Simulation summary

tetragonal nitinol (TiNi) [#129] by PET-OMat-S (machine-learned potential) => cell volume 54.32 Å³, number of formula units Z 2
monoclinic Ta3NbC5 (tantalum niobium carbide) [#8] by GGA-PBEsol => cell volume (18 atoms) 213.1 Å³
Nb5V3S20 [Cm] by r2SCAN+rVV10 => cell volume (Z = 2) 1075 Å³
orthorhombic Ba-Zn-Hg-In compound Ba6Zn2HgIn3 [#71] by r²SCAN => cell volume (Z = 2) 888.1 Å³
orthorhombic YPtGe2 (yttrium platinum germanide) [#71] by r²SCAN => cell volume (32 atoms) 617.9 Å³
tetragonal Fe-Co-Al compound Fe2CoAl2 [#139] by r²SCAN => cell volume 120.5 Å³, number of atoms in the cell 10
Li2CuW2O8 [P-1] by r²SCAN => cell volume 138.8 Å³, number of atoms in the cell 13
L12 Pt3Ni [#221] by MACE-MPA-0 (machine-learned potential) => cell volume (Z = 1) 58.49 Å³, volume per atom 14.62 Å³
B2CO [I-42d] by LDA => cell volume 99.87 Å³, number of atoms in the cell 16
Zn2Cd2SeTe3 [Amm2] by LDA => cell volume (16 atoms) 463.1 Å³
monoclinic strontium monofluorophosphate (SrPO3F) [#14] by GGA-PBEsol => cell volume 325.8 Å³, number of formula units Z 4
cesium silver bismuth chloride double perovskite [#225] by SCAN => cell volume (Z = 4) 1251 Å³